Q: What does r²SCAN+rVV10 give for triclinic PtAu2F8 in P-1?
A: The hole density of states mass is 14 m_e, the effective density of valence states at 300 K is 1.2e+21 per cm³ and the distance to the next valence band is 0.29 eV.

Q: What does r²SCAN+rVV10 give for monoclinic Mg5ZnCl12 in C2/m?
A: The hole density of states mass is 8.2 m_e, the effective density of valence states at 300 K is 5.9e+20 per cm³ and the distance to the next valence band is 0.00 eV.

Task: estimate the r²SCAN+rVV10 result for monoclinic ZrCl3 in C2/m.
Answer: hole density of states mass 4.3 m_e and effective density of valence states at 300 K 2.2e+20 per cm³

Q: What does r²SCAN+rVV10 give for monoclinic Sn4Se3S in Pm?
A: The hole density of states mass is 0.85 m_e, the effective density of valence states at 300 K is 2e+19 per cm³ and the distance to the next valence band is 0.09 eV.

Task: estimate the r²SCAN+rVV10 result for monoclinic AlIrCl6 in C2.
Answer: hole density of states mass 3.3 m_e, effective density of valence states at 300 K 1.5e+20 per cm³ and distance to the next valence band 0.16 eV

Q: What does r²SCAN+rVV10 give for SiSe2 in P21/c?
A: The hole density of states mass is 3.8 m_e, the effective density of valence states at 300 K is 1.9e+20 per cm³ and the distance to the next valence band is 0.00 eV.

Task: estimate the r²SCAN+rVV10 result for alpha-ZrNCl in Pmmn.
Answer: hole density of states mass 1.5 m_e, effective density of valence states at 300 K 4.8e+19 per cm³ and distance to the next valence band 0.94 eV

Task: estimate the r²SCAN+rVV10 result for monoclinic Y2OBr3 in C2/m.
Answer: hole density of states mass 12 m_e and effective density of valence states at 300 K 1.1e+21 per cm³